## CuC2N2S2 [P-1]
PBE+D3(BJ) results
unit cell volume (7 atoms): 117.3 Å³

## simple cubic Sb
DFT (PBE) results
unit cell volume (1 atom): 30.25 Å³

## PbZn2F6 [P-31m]
r2SCAN meta-GGA results
unit cell volume: 129.6 Å³
number of atoms in the cell: 9
volume per atom: 14.40 Å³

## MoRu2Ni [P-6m2]
r2SCAN meta-GGA results
unit cell volume: 53.71 Å³
number of atoms in the cell: 4

## TiTaW3 [Cm]
r2SCAN meta-GGA results
unit cell volume: 325.8 Å³
number of atoms in the cell: 20

## cubic perovskite NaMgF3
r2SCAN meta-GGA results
unit cell volume (5 atoms): 58.75 Å³

## BaMg2AgGa [I4mm]
DFT (PBEsol) results
unit cell volume (10 atoms): 254.4 Å³

## Ca2Sn3Al [P1]
r2SCAN meta-GGA results
unit cell volume (6 atoms): 161.0 Å³

## Al6As5N [P31m]
DFT (PBEsol) results
unit cell volume: 241.7 Å³
number of atoms in the cell: 12
volume per atom: 20.14 Å³

## Ba4SeSH4 [Cmmm]
optB88-vdW results
unit cell volume (20 atoms): 483.3 Å³

## GaAu2Sb [R-3m]
BEEF-vdW results
unit cell volume (hexagonal axes, Z = 3): 267.8 Å³

## BaSi2 [P6/mmm]
DFT (PBEsol) results
unit cell volume (Z = 1): 73.03 Å³
volume per atom: 24.34 Å³

## Y2Ir6Al3B [P-6m2]
DFT (PBEsol) results
unit cell volume: 190.8 Å³
number of formula units Z: 1

## LaNi2Al3 [Cmcm]
r2SCAN meta-GGA results
unit cell volume (24 atoms): 404.2 Å³
volume per atom: 16.84 Å³

## Ga12P6As3BiSb2 [P1]
DFT (PBEsol) results
unit cell volume (24 atoms): 550.2 Å³
volume per atom: 22.93 Å³

## Ba5Yb8Zn4O21 [I4/m]
r2SCAN meta-GGA results
unit cell volume: 1048 Å³
number of formula units Z: 2